We ran r2SCAN on TiRuOsGe in P4/nmm, tetragonal and found that its unit-cell volume is 111.4 Å³ and its number of formula units Z is 2. We ran MACE-MPA-0 (machine-learned potential) on Ni$_4$Pd in Immm, orthorhombic and found that its unit cell volume is 118.9 Å³, its number of formula units Z is 2 and its volume per atom is 11.89 Å³. We ran r2SCAN on KLaCr$_2$O$_6$ in P4/mmm, tetragonal and found that its unit cell volume (Z = 1) is 111.7 Å³ and its volume per atom is 11.17 Å³. When Nb5CuB3 (niobium copper boride) in I4/mcm, no. 140 is calculated with r2SCAN, the conventional cell volume is 940.3 Å³ and the number of formula units Z is 8. We ran PBEsol on Bi2In2S5O in P1 and found that its unit-cell volume (Z = 1) is 229.0 Å³. When 2H-tungsten(IV) telluride is calculated with optB88-vdW, the cell volume V is 158.9 Å³, the number of formula units Z is 2 and the volume per atom is 26.48 Å³. We ran r2SCAN on Be2Zn3Se3Te2 in Cm and found that its volume of the unit cell (20 atoms) is 451.1 Å³. We ran r2SCAN+rVV10 on Co$_2$PdBi in P3, trigonal and found that its cell volume V (24 atoms) is 405.1 Å³. When TlAlGe$_2$O$_6$ in I4$_1$/a, tetragonal is calculated with r2SCAN, the volume of the conventional unit cell (160 atoms) is 2598 Å³. We ran PBEsol on Mo$_4$As$_3$P in Pm, monoclinic and found that its volume of the unit cell is 123.5 Å³, its number of formula units Z is 1 and its volume per atom is 15.44 Å³. We ran LDA on Bi2O2S in I4/mmm and found that its cell volume V is 172.9 Å³ and its number of atoms in the cell is 10. When LaMo2Si2C in P4/mmm is calculated with LDA, the cell volume V (Z = 1) is 94.34 Å³ and the volume per atom is 15.72 Å³. When beryllium titanate in R$\bar{3}$c, rhombohedral is calculated with r2SCAN+rVV10, the cell volume (hexagonal axes) is 269.4 Å³ and the number of atoms in the cell is 30. When cubic lead(II) titanate is calculated with PBEsol, the unit cell volume is 60.39 Å³ and the number of atoms in the cell is 5. We ran r2SCAN on Zn$_2$Ag$_3$ in C2/m, monoclinic and found that its cell volume V is 159.1 Å³ and its number of atoms in the cell is 10. We ran r2SCAN on YGeNbO$_6$ in P2$_1$/c, monoclinic and found that its unit cell volume (Z = 4) is 416.9 Å³.